Computed values

La<sub>4</sub>PSe<sub>3</sub> in Pm-3m; DFT (PBEsol); formation energy: -1.95 eV/atom